Computed values

La-Pd-In compound LaPdIn (space group P-62m, hexagonal) / r²SCAN / cell volume (9 atoms) 217.9 Å³
Mg-Au-Ag compound Mg2Au3Ag4 (space group C2/m, monoclinic) / r²SCAN+SOC / cell volume 310.5 Å³ / number of formula units Z 2
Cu3In2GaSe6 (space group C2) / r²SCAN / cell volume 1134 Å³ / number of formula units Z 4
scandium platinum antimonide ScPt5Sb (space group P4/mmm, tetragonal) / r²SCAN / cell volume 121.1 Å³ / number of atoms in the cell 7
lithium palladium oxide Li4PdO4 (space group C2/m, monoclinic) / r²SCAN / cell volume (18 atoms) 175.7 Å³
K2Zn2TeS4 (space group C2/m, monoclinic) / r²SCAN+rVV10 / cell volume 464.9 Å³ / number of formula units Z 2 / volume per atom 25.83 Å³
V-Ni compound VNi3 (space group P63/mmc, hexagonal) / SevenNet-l3i5 (machine-learned potential) / cell volume 88.39 Å³ / number of formula units Z 2
SrMg2Sb2O8 (space group P-3, trigonal) / MS2 / cell volume (Z = 1) 224.9 Å³
Y4As2SbBi (space group P2/m, monoclinic) / PET-OMat-S (machine-learned potential) / cell volume (Z = 1) 221.2 Å³
Mg-Ni-Pd-Ag compound Mg4NiPd2Ag (space group R-3m, rhombohedral) / WC / cell volume (hexagonal axes, Z = 3) 376.9 Å³ / volume per atom 15.70 Å³
Mg4GaSn (space group C2/m) / r²SCAN / cell volume (Z = 2) 256.9 Å³
tetradymite Bi2Te2S / HSE06+D3(BJ) / cell volume (hexagonal axes, Z = 3) 442.9 Å³
CuCoCl3I (space group P1, triclinic) / PBEsol (remark: doubtful) / cell volume (6 atoms) 162.2 Å³
gold oxide AuO (space group P42/mmc, tetragonal) / HSE06 / cell volume (4 atoms) 60.28 Å³
NaLa2S3 (space group Immm) / r²SCAN+rVV10 / cell volume (Z = 2) 299.2 Å³ / volume per atom 24.93 Å³
Cr-Rh compound CrRh (space group P4/mmm, tetragonal) / PBEsol / cell volume (2 atoms) 24.86 Å³
LaCuOTe (space group P4/nmm) / r²SCAN / cell volume 163.7 Å³ / number of formula units Z 2 / volume per atom 20.46 Å³
SnGeSeTe (space group Pmn21) / rVV10 / cell volume 234.6 Å³ / number of atoms in the cell 8 / volume per atom 29.32 Å³
thallium silver cobalt fluoride Tl2AgCoF6 (space group Fm-3m, cubic) / r²SCAN+rVV10 / cell volume 592.4 Å³ / number of formula units Z 4
LiCdAuSn (space group F-43m) / PET-MAD-S 1.6 (machine-learned potential) / cell volume 304.2 Å³ / number of atoms in the cell 16
Hf2FeCu3Al2 (space group P3m1) / r²SCAN+rVV10 / cell volume 117.5 Å³ / number of formula units Z 1 / volume per atom 14.69 Å³
NaNi2Si2 (space group I4/mmm) / r²SCAN / cell volume (10 atoms) 145.1 Å³ / volume per atom 14.51 Å³
cesium thallium indium fluoride CsTl2In3F12 (space group R-3m, rhombohedral) / r²SCAN / cell volume (hexagonal axes, Z = 3) 1060 Å³ / volume per atom 19.63 Å³
V-Cr compound VCr3 (space group Immm, orthorhombic) / BEEF-vdW / cell volume 95.57 Å³ / number of formula units Z 2 / volume per atom 11.95 Å³
KNaGe2As2 (space group P3m1, trigonal) / r²SCAN / cell volume 151.5 Å³ / number of formula units Z 1
cobalt platinum silicide Co3PtSi4 (space group R3, rhombohedral) / GFN1-xTB (tight binding) / cell volume (hexagonal axes) 301.7 Å³ / number of atoms in the cell 24 / volume per atom 12.57 Å³
stannite copper cadmium tin sulfide / PBEsol / cell volume (Z = 2) 331.2 Å³
Sr-Cu-Ag-Zn compound Sr4CuAg3Zn2 (space group Cm, monoclinic) / PBEsol / cell volume (20 atoms) 509.9 Å³ / volume per atom 25.50 Å³
strontium scandium hafnium oxide SrSc2HfO6 (space group Imm2, orthorhombic) / PBEsol / cell volume 250.0 Å³ / number of formula units Z 2
Zn-Al compound ZnAl (space group R-3m, rhombohedral) / r²SCAN / cell volume (hexagonal axes) 182.9 Å³ / number of formula units Z 6 / volume per atom 15.24 Å³
iron aluminum boride Fe3Al2B2 (space group P2/m, monoclinic) / r²SCAN / cell volume (Z = 2) 138.7 Å³
yttrium copper silicide YCuSi (space group P4/nmm, tetragonal) / LDA / cell volume 103.9 Å³ / number of formula units Z 2